First-principles data

Within r²SCAN, PdHf₅Ca (Cmcm) is found to have a total magnetic moment of 0.00 μB/formula unit.

Pd₄Cu₃Ag₂Ni₃ (P3m1) was studied in vdW-DF-C09 (remark: another spin order may be lower), where its total magnetic moment equals 2.43 μB/formula unit.